SrSc4In5 in No. 123 / r²SCAN / Sc 3d orbital occupancy per atom: 1.9 / normalized first moment of the occupied Sc 3d projected density of states about E_F: -1.67 eV / In 5s orbital occupancy per atom: 1.3 / normalized first moment of the occupied In 5s projected density of states about E_F: -5.89 eV / In 5p orbital occupancy per atom: 2.5 / normalized first moment of the occupied In 5p projected density of states about E_F: -2.44 eV
BaSnS3 in No. 15 / r2SCAN+rVV10 shifted to the HSE06 gap / long-wavelength index of refraction: 2.51 / high-frequency dielectric constant ε_∞: 6.29 / refractive index n (λ = 589 nm): 2.86 / static electronic birefringence: 0.063 / birefringence value (Δn) at λ = 589 nm: 0.350 / direct absorption edge (α = 1 μm⁻¹): 2.05 eV
C14H13BrClN3O3 in No. 2 / r2SCAN+rVV10 / C 2p orbital occupancy per atom: 2.6 / C 2p-band center vs. VBM (occupied states): -5.28 eV / H 1s orbital occupancy per atom: 0.6 / H 1s-band center vs. VBM (occupied states): -6.08 eV / O 2p orbital occupancy per atom: 4.6 / O 2p-band center vs. VBM (occupied states): -4.25 eV
AgZn3 in No. 63 / r²SCAN (remark: metallic, and in good metals electrons carry most of the heat) / B/G ratio: 2.33 / speed of longitudinal sound waves: 4.31 km/s / transverse sound velocity: 2.25 km/s / Debye velocity: 2.52 km/s / Debye temperature: 305 K / κ_min: 0.81 W/mK
La2MgPd2 in No. 127 / r2SCAN+rVV10 / surface energy γ of the lowest-energy face in its most stable termination: 0.97 J/m^2
La3CuSiSe7 in No. 173, conduction electrons / r2SCAN + SOC / thermopower S with 1e+18 carriers/cm³ at 300 K: -520 μV/K / thermopower S with 1e+19 carriers/cm³ at 300 K: -324 μV/K / thermopower S with 1e+20 carriers/cm³ at 300 K: -143 μV/K / thermopower S with 1e+21 carriers/cm³ at 300 K: -16 μV/K
BaAs in P-62m / r2SCAN+rVV10 and r2SCAN / ⟨ħω_LO⟩: 19 meV
ZnSnSi2O7 in No. 15, point defect Ga_Zn, substituted fraction x = 1/4 / HSE06 / theoretical widest band gap in the vicinity of the Fermi level: 2.753 eV / theoretical HOMO-LUMO gap: 1.153 eV / total spin moment m_s of the cell: 1 μ_B / largest single-site spin moment (m_max): 0.228 μ_B
MoTa3Nb2C3 in No. 156 / PBEsol / room-temperature resistivity: 21 μΩ-cm
bcc Ra(100)/cubic TaC(100) interface / r2SCAN+rVV10 / work of separation: 0.94 J/m^2 / shortest interfacial contact distance: 3.06 angstrom / Φ(Ra) − Φ(TaC): -1.31 eV
SrSiP2 in No. 122 / r²SCAN (remark: without LO-TO splitting) / ω_max(Γ): 489 1/cm
LaCu4Ga6 in P-6m2, neutral Ga vacancy (12-fold site), 33-atom cell / r2SCAN+D4 / DOS near E_F (about ±0.4 eV): 0.288 states/eV per atom